Calculated properties

Calculations on trititanium aluminide (I4/mmm, #139) with DFT-r2SCAN yield an ωp of 2.30 eV, a Fermi velocity vF (rms) of 2.15 ×10⁵ m/s, a product of resistivity and mean free path of 23.0 ×10⁻¹⁶ Ω m², a smallest principal plasma frequency of 1.53 eV, a plasma frequency along the direction where it is highest of 2.60 eV and an electrical resistivity times electron mean free path (ρ·λ) for transport along the best axis of 19.2 ×10⁻¹⁶ Ω m².

Calculations on P-421m BaSe3(001) on C2/c BiVO4(010) with r2SCAN+rVV10 with HSE06 band edges yield a hole barrier from BaSe3 into BiVO4 of 1.68 eV and an electron barrier from BiVO4 into BaSe3 of 0.401 eV.

Calculations on W5NbTa2 (Cmmm, #65) with WC yield an electronic density of states near the Fermi level (within about 0.4 eV) of 0.538 states/eV per atom.

Calculations on Np2Li3NaSe6 (C2/m, #12) with DFT-r2SCAN yield a cohesive energy of 4.00 eV per atom, a D_calc of 5.81 g/cm3 and a DFT+SOC formation energy of -1.524 eV per atom.

With DFT-r2SCAN, we obtain for a (0 1 1) slab of FeHfSi2 (Immm, #71) (terminated by half a plane of Hf, with Si beneath) an E_vac − EF of 4.27 eV.

Calculations on YScIn2N4 (P2/m) (+1.2% biaxial strain in the (001) plane) with mBJ yield a calculated VBM–CBM gap of 2.63 eV.

With r2SCAN+rVV10, we obtain for Mg2Cs2SbAs (P4mm, #99) a mean atomic volume of 32.9 Å3/atom.

Calculations on LiYbNb2O6F (I-4m2) with DFT-r2SCAN yield a Fermi-level density of states g(EF) in the presence of SOC of 0.54 per eV per atom.

Calculations on GdSb17As6TeS35 (P1, #1) with r2SCAN+rVV10 yield a rigidity modulus of 15 GPa and a modulus of elasticity of 36 GPa.

With DFT-PBEsol, we obtain for MgZnGa4O8 (R3m) a wavenumber of the lowest-lying optical phonon at the Brillouin zone centre (negative if imaginary) of 128.0 cm^-1, a ⟨ε∞⟩ of 4.145, a lattice thermal conductivity at 300 K, averaged over x, y and z of 18.59 W/m·K, a κL (⊥ c, 300 K) of 18.87 W/m·K, a κL,c(300 K) of 18.03 W/m·K and an average κL at 300 K (isotopically pure) of 18.84 W/m·K. In the lab, Zn0.5Mg0.5Ga2O4 (alloy, spinel, Fd-3m) shows a thermal conductivity of 10.34 W/(m K) (single crystal, 298 K).

Calculations on Mg2CaAsP (P3m1, #156) with DFT-r2SCAN yield a Kurtz–Perry effective second-harmonic generation coefficient dKP of 4.10 pm/V, a maximum second-order NLO coefficient d for co-polarized fundamental and SH waves of 7.30 pm/V and a Miller's delta of 0.016 pm/V.

With DFT-r2SCAN, we obtain for Ag3Ga4 (C2/m) an Ag 4d partial density of states at the Fermi level per eV per Ag atom of 0.055, a Ga 4s partial density of states at the Fermi level per eV per Ga atom of 0.094 and a Ga 4p partial density of states at the Fermi level per eV per Ga atom of 0.31.